Simulation summary

Crystal	Space group	Case	Functional	Result
Fe3CrV4O16	P2/m	-	a learned potential, harmonic, at constant volume, without any electrons' part, on a structure that the potential relaxed and DFT didn't	harmonic heat capacity at 298 K by a learned potential 432 J/(mol K)
La2CaSe3	Immm	-	r²SCAN+rVV10	formation energy relative to the convex hull 40 meV/atom; atomization energy per atom 5.38 eV atom⁻¹; DOS at EF 0.44 per eV per atom; γ_band 6.18 mJ/(mol K²); ρ 5.62 g/cm³
B2 GaRu	Pm-3m	biaxially strained by -1.5% in the (001) plane	PBEsol+DMFT	electronic specific heat coefficient Cel/T 5.218 mJ/(mol K²)
CSi7	Amm2	-	DFT (PBEsol)	lowest ω_opt(Γ) (< 0 if imaginary) 83.64 1/cm; linear CTE α_avg (300 K) 1.535 ×10⁻⁶ K⁻¹; average Grüneisen parameter at 300 K 0.252; Cp at 300 K 154.96 J/(mol K); standard entropy at 298.15 K 148.64 J/(mol K)
Al3Co2W3	P-62m	-	PBEsol+DMFT	electronic specific heat coefficient Cel/T 8.616 mJ/(mol K²)
Ga4In5	C2/m	-	r2SCAN meta-GGA	atomization energy per atom 2.53 eV atom⁻¹; DOS at EF 0.39 per eV per atom; γ_band 8.19 mJ/(mol K²); ρ 6.76 g/cm³
RhMnCaSi2	I-4m2	-	r2SCAN meta-GGA	formation energy relative to the convex hull 28 meV/atom; atomization energy per atom 4.76 eV atom⁻¹; DOS at EF 0.36 per eV per atom; γ_band 4.20 mJ/(mol K²); ρ 5.08 g/cm³
TiAg5	Cmmm	on the lattice of MnAg5	PBEsol+DMFT	electronic specific heat coefficient Cel/T 26.088 mJ/(mol K²)